crystal & symmetry & method & result \\
\hline
monoclinic BaZnGa & C2/m & r2SCAN meta-GGA & principal component of the electric field gradient at the barium site 6.36 ×10²¹ V/m²; asymmetry parameter of the electric field gradient at Ba 0.20; magnitude of CQ(Ba) 36.3 MHz; highest nuclear quadrupole resonance frequency of barium 18.3 MHz; principal component of the electric field gradient at the zinc site 4.84 ×10²¹ V/m²; asymmetry parameter of the electric field gradient at Zn 0.47 \\
CaPd8 & I4/mmm & r2SCAN meta-GGA & principal component of the electric field gradient at the calcium site 0.04 ×10²¹ V/m²; asymmetry parameter of the electric field gradient at Ca 0.00; magnitude of CQ(Ca) 0.041 MHz; highest nuclear quadrupole resonance frequency of calcium 0.009 MHz \\
trigonal Zr₃Co₈Al & P3m1 & r2SCAN meta-GGA & principal component of the electric field gradient at the aluminum site -0.06 ×10²¹ V/m²; asymmetry parameter of the electric field gradient at Al 0.00; magnitude of CQ(Al) 0.205 MHz; highest nuclear quadrupole resonance frequency of aluminum 0.061 MHz \\
triclinic Li₄Fe₃Sb(PO₄)₄ & P1 & r²SCAN+U & principal component of the electric field gradient at the antimony site -53.2 ×10²¹ V/m²; asymmetry parameter of the electric field gradient at Sb 0.54; magnitude of CQ(Sb) 698 MHz; highest nuclear quadrupole resonance frequency of antimony 199 MHz \\
rhombohedral ScMg₈Pd₆ & R3̄ & r2SCAN meta-GGA & principal component of the electric field gradient at the scandium site 4.24 ×10²¹ V/m²; asymmetry parameter of the electric field gradient at Sc 0.00; magnitude of CQ(Sc) 22.5 MHz; highest nuclear quadrupole resonance frequency of scandium 4.83 MHz; principal component of the electric field gradient at the palladium site 5.67 ×10²¹ V/m²; asymmetry parameter of the electric field gradient at Pd 0.02 \\
Ta3NbS8 & R-3m & r²SCAN+rVV10 & principal component of the electric field gradient at the tantalum site -16.1 ×10²¹ V/m²; asymmetry parameter of the electric field gradient at Ta 0.04; magnitude of CQ(Ta) 1236 MHz; highest nuclear quadrupole resonance frequency of tantalum 265 MHz; principal component of the electric field gradient at the niobium site -6.52 ×10²¹ V/m²; asymmetry parameter of the electric field gradient at Nb 0.00 \\
orthorhombic La₂CoP & Amm2 & r2SCAN meta-GGA & principal component of the electric field gradient at the cobalt site 2.41 ×10²¹ V/m²; asymmetry parameter of the electric field gradient at Co 0.18; magnitude of CQ(Co) 24.5 MHz; highest nuclear quadrupole resonance frequency of cobalt 5.23 MHz; principal component of the electric field gradient at the phosphorus site -2.37 ×10²¹ V/m²; asymmetry parameter of the electric field gradient at P 0.07 \\
monoclinic Tl₂HfCl₂F₄ & C2/m & r²SCAN+rVV10 & principal component of the electric field gradient at the chlorine site 6.15 ×10²¹ V/m²; asymmetry parameter of the electric field gradient at Cl 0.23; magnitude of CQ(Cl) 12.1 MHz; highest nuclear quadrupole resonance frequency of chlorine 6.13 MHz; principal component of the electric field gradient at the fluorine site 2.84 ×10²¹ V/m²; asymmetry parameter of the electric field gradient at F 0.82 \\
tetragonal HgBeSe₂ & P4̄m2 & r2SCAN meta-GGA & principal component of the electric field gradient at the beryllium site 0.184 ×10²¹ V/m²; asymmetry parameter of the electric field gradient at Be 0.00; magnitude of CQ(Be) 0.235 MHz; highest nuclear quadrupole resonance frequency of beryllium 0.118 MHz; principal component of the electric field gradient at the selenium site 5.26 ×10²¹ V/m² \\
tetragonal CaSc₂Ag₃ & P4/mmm & r2SCAN meta-GGA & principal component of the electric field gradient at the calcium site -1.86 ×10²¹ V/m²; asymmetry parameter of the electric field gradient at Ca 0.00; magnitude of CQ(Ca) 1.83 MHz; highest nuclear quadrupole resonance frequency of calcium 0.393 MHz; principal component of the electric field gradient at the scandium site 0.63 ×10²¹ V/m²; asymmetry parameter of the electric field gradient at Sc 0.00 \\
KAg2FeV2O8 & P-3 & r²SCAN+U & principal component of the electric field gradient at the potassium site -1.31 ×10²¹ V/m²; asymmetry parameter of the electric field gradient at K 0.00; magnitude of CQ(K) 1.91 MHz; highest nuclear quadrupole resonance frequency of potassium 0.955 MHz; principal component of the electric field gradient at the silver site 1.94 ×10²¹ V/m²; asymmetry parameter of the electric field gradient at Ag 0.00 \\
MgZr2Co3 & P4/mmm & r2SCAN meta-GGA & principal component of the electric field gradient at the magnesium site -0.40 ×10²¹ V/m²; asymmetry parameter of the electric field gradient at Mg 0.00; magnitude of CQ(Mg) 1.91 MHz; highest nuclear quadrupole resonance frequency of magnesium 0.574 MHz; principal component of the electric field gradient at the zirconium site 1.34 ×10²¹ V/m²; asymmetry parameter of the electric field gradient at Zr 0.00 \\